## Zn2MnSbO6 (P2_1/m, no. 11)
r2SCAN+U results
distance to the next valence band of its spin: 0.24 eV

## PbCrPa2O8 (Cmmm, no. 65)
r2SCAN results
distance to the next valence band of its spin: 0.28 eV

## CoS6F2 (P-1, no. 2)
r2SCAN+rVV10 results
distance to the next valence band of its spin: 0.14 eV

## TlRuF6 (R-3m, no. 166)
r2SCAN results
distance to the next valence band of its spin: 0.47 eV

## K2CoCl4F2 (C2/m, no. 12)
r2SCAN+U results
distance to the next valence band of its spin: 0.43 eV

## Fe5Cr(PO4)6 (R3, no. 146)
r2SCAN+U results
distance to the next valence band of its spin: 0.00 eV
distance to the valence top of the other spin: 0.59 eV

## SrMnN2 (Cmce)
r2SCAN results
distance to the next valence band of its spin: 0.32 eV

## RbBa2CrBr8 (P2/m, no. 10)
r2SCAN+U+rVV10 results
distance to the next valence band of its spin: 0.15 eV

## Ba2Mn(OH)6 (P2_1/c, no. 14)
r2SCAN+U results
distance to the next valence band of its spin: 0.61 eV

## Cs2Gd6N2Te7 (C2/m, no. 12)
r2SCAN+rVV10 results
distance to the next valence band of its spin: 0.31 eV

## NaCoNbSe3 (P21/m)
r2SCAN results
distance to the next valence band of its spin: 0.15 eV

## K2CaCu6O2(AsO4)4 (C2, no. 5)
r2SCAN results
distance to the next valence band of its spin: 0.06 eV

## CaGd2Po4 (P2/m, no. 10)
r2SCAN+rVV10 results
distance to the next valence band of its spin: 0.00 eV

## Np(HF2)F4 (C2/m, no. 12)
r2SCAN+rVV10 results
distance to the next valence band of its spin: 0.34 eV
distance to the valence top of the other spin: 2.44 eV

## Ba2Mn2OSe2F2 (I4/mmm)
r2SCAN results
distance to the next valence band of its spin: 0.00 eV

## ordered Rb1.5Li0.5NpS3 (C2/m, no. 12)
r2SCAN+rVV10 results
distance to the next valence band of its spin: 0.00 eV